Computed values

r²SCAN with HSE06 band edges run on Ru3Hf on amorphous Al2O3 (remark: a learned potential made the glass; doubtful) finished: p-SBH = 4.00 eV
r²SCAN with HSE06 band edges run on Ga3Ni on amorphous HfO2 (remark: a learned potential made the glass; doubtful) finished: p-SBH = 3.98 eV
r²SCAN with HSE06 band edges run on a-HfSiO4 with an Ir3Pt metal gate (remark: a learned potential made the glass; doubtful) finished: p-SBH = 3.41 eV
r²SCAN with hybrid band edges run on a-Y0.9Ba0.1O0.88N0.38/4H-SiC (remark: a learned potential made the glass) finished: valence band offset of the semiconductor with respect to the insulator = 0.25 eV
r²SCAN with hybrid band edges run on amorphous TiO2 on InAlAs2 (remark: a learned potential made the glass; this method failed its lab check) finished: valence band offset of the semiconductor with respect to the insulator = 2.976 eV
r²SCAN with HSE06 band edges run on a-Al2O3 with a crystalline Mo3ZrN4 metal gate, with 7 interfacial O atoms per nm² (remark: a learned potential made the glass; doubtful) finished: p-SBH = 2.775 eV
r²SCAN with HSE06 band edges run on a-HfO2 with an AgIr metal gate (remark: a learned potential made the glass; doubtful) finished: p-SBH = 3.779 eV
r²SCAN with HSE06 band edges run on a-ZrO2 with a largely disordered NbTl metal gate (remark: a learned potential made the glass; doubtful) finished: p-SBH = 3.958 eV
r²SCAN with HSE06 band edges run on a-Al2O3 with a largely disordered Al3Pt metal gate (remark: a learned potential made the glass; doubtful) finished: p-SBH = 4.644 eV
r²SCAN with hybrid band edges run on amorphous Al0.5Zr0.5O1.07N0.46 on GaN (remark: a learned potential made the glass) finished: valence band offset of the semiconductor with respect to the insulator = 0.116 eV
r²SCAN with HSE06 band edges run on crystalline HfWC2 on amorphous HfO2 (remark: a learned potential made the glass; doubtful) finished: p-SBH = 3.899 eV
r²SCAN with hybrid band edges run on amorphous Ti0.9Zr0.1O2 on 4H-SiC (remark: a learned potential made the glass) finished: valence band offset of the semiconductor with respect to the insulator = 2.01 eV
r²SCAN with HSE06 band edges run on a-ZrO2 with a largely disordered SrTi metal gate (remark: a learned potential made the glass; doubtful) finished: p-SBH = 4.383 eV
r²SCAN with HSE06 band edges run on a-ZrO2 with a Ni3Nb metal gate (remark: a learned potential made the glass; doubtful) finished: p-SBH = 3.699 eV
r²SCAN with hybrid band edges run on amorphous Al0.6Dy0.4O1.5 on GaN (remark: a learned potential made the glass; 4f levels left out) finished: valence band offset of the semiconductor with respect to the insulator = 1.274 eV
r²SCAN with HSE06 band edges run on a-ZrO2 with a crystalline TiC metal gate, with 7 interfacial O atoms per nm² (remark: a learned potential made the glass; doubtful) finished: p-SBH = 4.199 eV
r²SCAN with HSE06 band edges run on a-Al2O3 with a crystalline AlW metal gate, with 4.5 interfacial O atoms per nm² (remark: a learned potential made the glass; doubtful) finished: p-SBH = 4.387 eV
r²SCAN with HSE06 band edges run on Zn3Tl on amorphous ZrO2 (remark: a learned potential made the glass; doubtful) finished: p-SBH = 4.03 eV
r²SCAN with hybrid band edges run on a-La0.9Hf0.1O0.94N0.4/4H-SiC (remark: a learned potential made the glass) finished: valence band offset of the semiconductor with respect to the insulator = 0.162 eV
r²SCAN with HSE06 band edges run on a-HfO2 with a crystalline MoAlN2 metal gate, with 7 interfacial O atoms per nm² (remark: a learned potential made the glass; doubtful) finished: p-SBH = 4.097 eV
r²SCAN with HSE06 band edges run on a-HfO2 with a largely disordered SrTi metal gate, with 4.5 interfacial O atoms per nm² (remark: a learned potential made the glass; doubtful) finished: p-SBH = 4.494 eV
r²SCAN with hybrid band edges run on a-B0.8Mg0.2O1.2N0.13/GaN (remark: a learned potential made the glass) finished: valence band offset of the semiconductor with respect to the insulator = 1.198 eV
r²SCAN with HSE06 band edges run on a-HfSiO4 with a CoZn metal gate (remark: a learned potential made the glass; doubtful) finished: p-SBH = 4.621 eV
r²SCAN with HSE06 band edges run on a-HfSiO4 with a TaZr metal gate (remark: a learned potential made the glass; doubtful) finished: p-SBH = 4.79 eV